First-principles data

formula; space group; system; method; remark; surface energy σ [J/m²]; experiment
Cu3Au-type NiPt3(111) slab; -; outermost layer NiPt3, subsurface NiPt3; r2SCAN; -; 1.70; -
Mg4Te3Se; P-4m2; (100) surface; r²SCAN+rVV10; -; 0.49; -
BaCu4Si(20-21) slab; P-6m2, #187; -; r2SCAN; -; 0.79; -
rhenium oxytetrafluoride(001) slab; C2/c, #15; outermost layer O, subsurface F and ReF2; r²SCAN+rVV10; -; 0.13; -
Li3Hg5Bi(10-10) slab; P-62m, #189; -; PBEsol; -; 0.49; -
hexagonal tungsten carbide(10-10) slab; -; -; r2SCAN; -; 3.96; WC (P-6m2): mean surface energy = 2.8 J/m²
RuFe2Al3(110) slab; P4/mmm, #123; 4.1 Å film; SevenNet-l3i5 (machine-learned potential); -; 2.09; -
Y5Ag2(310) slab; C2/c, #15; -; r2SCAN; -; 1.12; -
MnCoAs; Pnma; (210) surface; r2SCAN; -; 1.14; -
Zr2W3Si; P4332; (311) surface; r2SCAN; -; 2.53; -
TiNi3Zn4; R-3m; (11-20) surface, no spin; PBEsol; -; 1.57; -
CoCu5Al(11-20) slab; R3m, #160; 5.1 Å film; PBEsol; -; 1.78; -
Ba3GeO5; I4/mcm; (100) surface, ending in Ba over 2 O; r2SCAN; -; 0.80; -
Y2BC2H(101) slab; Pnma, #62; -; r2SCAN; -; 1.62; -
BaPtAu2Ga4(100) slab; P4/mmm, #123; -; PBEsol; -; 0.92; -
Fe3Rh4Si(01-18) slab; R-3m, #166; -; r2SCAN; -; 1.92; -
HfZrRuRh; F-43m; (110) surface, 9.1 Å film; HSE06; doubtful: it includes the strain energy of another functional's geometry; 1.75; -
PdNiSn4; P21/c; (010) surface, 10.4 Å film; BEEF-vdW; doubtful: it includes the strain energy of another functional's geometry; 0.57; -
TaW3Mo4(010) slab; Immm, #71; 6.7 Å film; PBEsol; -; 3.37; -
CsCl-type MgPd; Pm-3m; (211) surface; r2SCAN; -; 1.37; -
LaMo2Al20; Fd-3m; (311) surface; r2SCAN; -; 1.10; -
TaCrB4(10-13) slab; P6/mmm, #191; -; r2SCAN; -; 2.44; -
chalcopyrite copper aluminum ditelluride(102) slab; -; -; r2SCAN; -; 0.45; -
yttrium oxyfluoride(100) slab; P21/c, #14; outermost layer F, subsurface Y; r2SCAN; -; 0.86; -
Hf3PtN(021) slab; Pnma, #62; -; r2SCAN; -; 2.27; -
Co2NiAl5; I4mm; (100) surface, 9.9 Å film; r2SCAN; -; 1.57; -
Mg2Pd3Sn(10-10) slab; P-3m1, #164; 11.7 Å film; r2SCAN; -; 1.18; -
V3Se4(20-1) slab; C2/m, #12; -; r2SCAN; -; 0.36; -
HgGaAlSiAs4(102) slab; I-4, #82; -; r2SCAN; may be polar; 0.72; -
Nb3Pd(001) slab; Cmmm, #65; -; PBEsol; -; 2.07; -
Sr3W2N6(103) slab; I4/mmm, #139; outermost layer Sr, subsurface 2 N; r2SCAN; -; 1.58; -
Cd4TeSe3(010) slab; Pmm2, #25; -; r²SCAN+rVV10; -; 0.43; -